Simulation summary

GGA-PBEsol run on Hf3 Sn1 (Pm-3n) finished: unit cell volume = 167.6 Å³, number of atoms in the cell = 8, volume per atom = 20.95 Å³
GGA-PBEsol run on Co4 Fe1 Nb1 (F-43m) finished: unit cell volume = 278.8 Å³, number of formula units Z = 4, volume per atom = 11.62 Å³
rev-vdW-DF2 run on Bi1 Cu1 Pd1 Sn1 (P3m1) finished: unit cell volume (Z = 1) = 87.17 Å³
r²SCAN run on Bi1 Hf2 Pt9 (P4/mmm) finished: unit cell volume (Z = 1) = 199.8 Å³